Computed values

* AgInO2(01-12) (R-3m)/HgCdTe2(001) (P-4m2) [zincblende (100)] junction: r2SCAN+rVV10 work per unit area to separate the interface into two free surfaces 0.560 J/m^2, minimum distance across the interface d_min 2.41 Å, dipole-induced potential shift at the interface 0.157 eV
* Pd4Se(100) (P-42_1c)/LaMg(110) (Pm-3m) junction: r2SCAN+rVV10 work per unit area to separate the interface into two free surfaces 4.10 J/m^2, minimum distance across the interface d_min 2.53 Å, work function of Pd4Se minus that of LaMg 1.79 eV
* ThIr5(10-10) (P6/mmm)/AlAs(110) (F-43m) junction: r2SCAN+rVV10 (remark: this method failed a lab check: work of separation) work per unit area to separate the interface into two free surfaces 2.46 J/m^2
* GeO2(10-10) (P3_121)/Mg2Sn(111) (Fm-3m) junction: r2SCAN+rVV10 work per unit area to separate the interface into two free surfaces 2.72 J/m^2, minimum distance across the interface d_min 1.85 Å, dipole-induced potential shift at the interface 3.74 eV
* MoTe2(001) (P2_1/m)/Ta4AlC3(0001) (P6_3/mmc) junction: r2SCAN+rVV10 work per unit area to separate the interface into two free surfaces 1.75 J/m^2, minimum distance across the interface d_min 2.71 Å, work function of MoTe2 minus that of Ta4AlC3 -0.17 eV
* SrZn2As2(0001) (P-3m1)/Ge(111) (Fd-3m) junction: r2SCAN+rVV10 work per unit area to separate the interface into two free surfaces 1.49 J/m^2, minimum distance across the interface d_min 2.46 Å
* SrAg5(10-10) (P6/mmm)/Mg2V2O7(001) (P-1) junction: r2SCAN+rVV10 (remark: this method failed a lab check: work of separation) work per unit area to separate the interface into two free surfaces 1.03 J/m^2
* MoSe2(0001) (P6_3/mmc)/ZrSiO4(100) (I4_1/amd) junction: r2SCAN+rVV10 work per unit area to separate the interface into two free surfaces 0.40 J/m^2, minimum distance across the interface d_min 2.97 Å, dipole-induced potential shift at the interface -0.23 eV
* Hf5Al3N(10-10) (P6_3/mcm)/CoB(210) (Pnma) junction: r2SCAN+rVV10 work per unit area to separate the interface into two free surfaces 3.87 J/m^2, minimum distance across the interface d_min 2.15 Å, work function of Hf5Al3N minus that of CoB -0.665 eV
* P21/c NdSe2(100) on P4mm BaTiO3(100): r2SCAN+rVV10 work per unit area to separate the interface into two free surfaces 0.79 J/m^2, minimum distance across the interface d_min 2.76 Å, dipole-induced potential shift at the interface -0.81 eV
* Ti3AlC2(0001) (P6_3/mmc)/InSb(111)B (F-43m) junction, coincidence cell 2: r2SCAN+rVV10 (remark: this method failed a lab check: work of separation) work per unit area to separate the interface into two free surfaces 3.29 J/m^2
* Fm-3m Cu(100) on Pnna GeAsSe(001): r2SCAN+rVV10 (remark: this method failed a lab check: work of separation) work per unit area to separate the interface into two free surfaces 1.02 J/m^2
* ScN(100) (Fm-3m)/TlBiTe2(10-14) (R-3m) junction: r2SCAN+rVV10 work per unit area to separate the interface into two free surfaces 0.584 J/m^2, minimum distance across the interface d_min 3.14 Å, dipole-induced potential shift at the interface -0.499 eV
* Pm-3m HoRh(100) on C2/c Bi2Ti4O11(100): r2SCAN+rVV10 (remark: this method failed a lab check: work of separation) work per unit area to separate the interface into two free surfaces 2.65 J/m^2
* P63/mmc Ti2AlN(10-10) on I41/amd YPO4(100): r2SCAN+rVV10 (remark: this method failed a lab check: work of separation) work per unit area to separate the interface into two free surfaces 0.64 J/m^2
* P63mc CdBr2(0001) [4H polytype] on P63/mmc ScAl3C3(0001): r2SCAN+rVV10 work per unit area to separate the interface into two free surfaces 0.624 J/m^2, minimum distance across the interface d_min 2.95 Å